Calculated properties

Sr4Mn3O8Cl2 [I4/mmm] (at 300 K) was studied in r2SCAN+U+rVV10, where its median speed (heat carriers along the best direction) equals 2.7 km/s and its median lifetime (heat carriers along the best direction) equals 6.1 ps.

the barium indium antimonide Ba5In4Sb6 [Pmmn] was studied in r2SCAN+rVV10, where its distance to the next valence band equals 0.34 eV.

the Hf-Ru-Zn compound Hf6RuZn5 [Cmmm] was studied in r2SCAN, where its formation energy equals -0.32 eV/atom.

Within PET-MAD-S 1.6 (machine-learned potential), the lanthanum titanium aluminum carbide La3Ti3Al2C2 [Fmmm] (remark: doubtful: the cell and its end members may not have kept one structure) is found to have an energy of mixing from Ti3AlC and La3AlC in the Pm-3m structure of 289.1 meV/atom.

Within r2SCAN+rVV10, K (111) (Im-3m) with a Co (111) (Fm-3m) overlayer is found to have a work of separation of 1.25 J/m², a shortest distance across of 3.08 Å and a contact potential of 2.88 eV.

Na5InO4 [Pmmn] was studied in r2SCAN, where its energy above hull equals 6 meV/atom, its cohesive energy equals 3.48 eV/atom and its density equals 3.21 g/cm³.

the Co-In compound Co7In [Fm-3m] (lattice fixed to that of Rh7In) was studied in PBEsol, where its lowest optical phonon at the zone centre (negative if imaginary) equals -114.7 cm⁻¹.

Within HSE06, SnGeO4 [P-421m] (2 + 2 superlattice) is found to have a density of 6.655 g/cm³, a mean distance to the nearest neighbour of 1.916 Å, a lattice constant a of 4.582 Å, a lattice constant c of 6.070 Å, a mean distance from Sn to its 6 nearest neighbours of 2.042 Å and a mean distance from Ge to its 6 nearest neighbours of 1.909 Å.

the lanthanum nitride La4N3 [I4/mmm] was studied in LDA, where its volume equals 19.9 Å³/atom.

AlGa in contact with a-ZrO2 was studied in r2SCAN (remark: a learned potential made the glass; this method failed a lab check: effective work function on HfO₂), where its effective work function equals 3.75 eV.

Within r2SCAN, the cesium gold fluoride Cs7Au4F [C2/m] is found to have a magnetisation of 0.017 T and a spin polarisation at Fermi level of -4 %.

the thulium chromium gallium germanide TmCr6GaGe5 [Pm] was studied in r2SCAN, where its volume equals 15.7 Å³/atom.

Within r2SCAN+rVV10 shifted to the HSE06 gap, FrCeZnTe3 [Cmcm] is found to have a calculated onset above band gap of 0.95 eV, an onset of direct absorption at 10 per μm of 3.48 eV, a direct absorption at 589 nm of 0.00 per μm and an efficiency of an ideal solar cell 0.5 μm thick by direct absorption of 5.2 %.

Within r2SCAN+rVV10, the francium lithium aluminum arsenide Fr2LiAlAs2 [Ibam] is found to have a field gradient Vzz (Al) of -0.20 ×10²¹ V/m², a field gradient's asymmetry (Al) of 0.85, a quadrupole coupling size (Al) of 0.718 MHz, a highest NQR line (Al) of 0.194 MHz, a field gradient Vzz (As) of -5.86 ×10²¹ V/m² and a field gradient's asymmetry (As) of 0.19.

Within r2SCAN, the mercury thallium telluride Hg5Tl2Te [Cm] is found to have an electrons per atom (filled shells, Hg 5d) of 10, a band centre from the Fermi level (filled shells, Hg 5d) of -7.18 eV, an electrons per atom (filled shells, Tl 6s) of 1.9, a band centre from the Fermi level (filled shells, Tl 6s) of -5.94 eV, an electrons per atom (filled shells, Tl 6p) of 1.6 and a band centre from the Fermi level (filled shells, Tl 6p) of -3.52 eV.

the osmium boride Os2B3 [P6_3/mmc] was studied in r2SCAN, where its elastic constant C44 equals 226.9 GPa, its Poisson's ratio (Hill average) equals 0.248, its longitudinal speed of sound in a polycrystal equals 6.678 km/s, its transverse speed of sound in a polycrystal equals 3.864 km/s and its elastic Debye temperature equals 601.7 K.

Within r2SCAN shifted to the HSE06 gap, the rubidium niobium fluoride Rb3NbF6 [P-1] is found to have a calculated onset above band gap of 2.29 eV, an onset of direct absorption at 10 per μm of 8.48 eV, a direct absorption at 589 nm of 0.00 per μm and an efficiency of an ideal solar cell 0.5 μm thick by direct absorption of 1.4 %.

amorphous Se60Ge22As11Si7 was studied in r2SCAN with HSE06's shift (remark: a learned potential made the glass; this method failed a lab check: Tauc gap, between like materials), where its calculated Tauc gap equals 1.600 eV.

Within r2SCAN, the strontium tungsten oxide Sr2WO5 [Pnma] is found to have an elastic constant (C44) of 60.5 GPa, an elastic constant (C55) of 66.1 GPa and an elastic constant (C66) of 46.2 GPa.

Within r2SCAN, 14H-SiC is found to have a mean electron effective mass of 0.46 m_e. Measurements on SiC (6H, P63mc) find an electron mass of 0.69 m_e.

Within MS0, a neutral Rh-on-Zr antisite in MgZrRhNi [F-43m] (32-atom cell, from the pure elements) is found to have a formation energy of 1.79 eV.

Within MEAM (force field), L10 VPt is found to have a lowest optical phonon at the zone centre (negative if imaginary) of 251.0 cm⁻¹.

Within r2SCAN, the Nb-V-Pt compound Nb3V8Pt [R3m] is found to have a unscreened plasma energy of free electrons of 3.04 eV, a least unscreened plasma energy over polarisations of 2.79 eV, a lowest plasmon of 11.01 eV, a plasmonic quality −ε1/ε2 at 633 nm of 0.03, a sunlight absorbed by an opaque piece of 37 % and a daylight through a 10 nm film of 14 %.

the copper niobium oxide CuNb3O8 [P2_1/c] was studied in r2SCAN with spin–orbit coupling (remark: The undoped crystal's own electrons and holes change the coefficient by 10 μV/K or more up to 10¹⁹ per cm³ at 600 K and up to 10²⁰ at 900 K, and the second set's often at heavier doping and lower temperature too. Those values, of which some even have their sign reversed, hang on the gap, and on giving electrons and holes the same relaxation time. r2SCAN usually makes a gap too narrow. HSE06 gives these bands a gap of 1.76 eV; The holes are so heavy that they may hop rather than move in bands, which the calculation assumes), where its undoped conductivity over relaxation time (best conducting, 600 K) equals 0.0043 ×10¹⁸ per Ω m s, its undoped conductivity over relaxation time (best conducting, 900 K) equals 0.077 ×10¹⁸ per Ω m s, its undoped conductivity over relaxation time (second, 600 K) equals 0.0019 ×10¹⁸ per Ω m s and its undoped conductivity over relaxation time (second, 900 K) equals 0.036 ×10¹⁸ per Ω m s.

scheelite-type PbWO4(1 0 1) was studied in r2SCAN, where its surface energy equals 0.33 J/m2.

the hafnium zirconium iron silicide Hf2ZrFe4Si4 [Immm] was studied in r2SCAN with spin–orbit coupling, where its orbital moments (spins along c, Fe) equals 0.064 μB.

the rubidium silver iron fluoride Rb2AgFeF6 [Fm-3m] was studied in r2SCAN+U shifted to the HSE06 gap, where its onset of direct absorption at 10 per μm equals 4.65 eV, its direct absorption at 589 nm equals 0.00 per μm and its efficiency of an ideal solar cell 0.5 μm thick by direct absorption equals 0.1 %.

the Nb-Mo-Ru compound Nb2MoRu [P4/mmm] was studied in r2SCAN, where its colour CIELAB (L*) equals 84, its colour CIELAB (a*) equals 0.00, its colour CIELAB (b*) equals 6 and its colour CIELAB (C*) equals 6.

Within r2SCAN, the Rh-Ir-In compound RhIrIn2 [Pmmm] is found to have a mean interband ε2 from 800 to 2500 nm of 18.

the barium magnesium antimonide BaMg2Sb2 [P-3m1] (for T = 600 K) was studied in r2SCAN+rVV10, where its frequency below which heat is carried in 100 nm grains (50%) equals 60 cm-1 and its frequency below which heat is carried in 100 nm grains (90%) equals 95 cm-1.

Within BEEF-vdW, the barium yttrium copper oxide Ba2YCu4O8 [Cmmm] is found to have an isotropic shear modulus of 35.0 GPa, an isotropic Young's modulus of 93.4 GPa, an isotropic Poisson's ratio of 0.335, an elastic constant C11 of 221 GPa, an elastic constant C12 of 65.3 GPa and an elastic constant C13 of 94.6 GPa.

C6H8N8O8 [C2/m] (external pressure of 6 GPa) was studied in rVV10 (remark: doubtful: the cell isn't fully relaxed), where its calculated band gap equals 0.64 eV.